Formula & Space group & Theory & Result \\
\hline
orthorhombic SrNi$_2$Ti$_2$O$_7$ & Fmm2 & r2SCAN+U & Sr-site V$_{zz}$ -2.53 ×10²¹ V/m²; electric field gradient asymmetry η at the strontium nucleus 0.26; abs(C$_Q$) for Sr 18.7 MHz; highest ν$_{NQR}$(Sr) 3.09 MHz; Ni-site V$_{zz}$ 3.06 ×10²¹ V/m²; electric field gradient asymmetry η at the nickel nucleus 0.01 \\
monoclinic CaMoSbO$_6$ & C2/c & r2SCAN+U & Ca-site V$_{zz}$ 2.01 ×10²¹ V/m²; electric field gradient asymmetry η at the calcium nucleus 0.73; abs(C$_Q$) for Ca 1.98 MHz; highest ν$_{NQR}$(Ca) 0.400 MHz; Mo-site V$_{zz}$ 7.66 ×10²¹ V/m²; electric field gradient asymmetry η at the molybdenum nucleus 0.38 \\
Pd4Cu2Ag & R-3m & DFT-r2SCAN & Cu-site V$_{zz}$ -1.85 ×10²¹ V/m²; electric field gradient asymmetry η at the copper nucleus 0.00; abs(C$_Q$) for Cu 9.84 MHz; highest ν$_{NQR}$(Cu) 4.92 MHz; Ag-site V$_{zz}$ -2.44 ×10²¹ V/m²; electric field gradient asymmetry η at the silver nucleus 0.00 \\
AgZn7Al4 & P-3m1 & DFT-r2SCAN & Ag-site V$_{zz}$ 2.31 ×10²¹ V/m²; electric field gradient asymmetry η at the silver nucleus 0.00 \\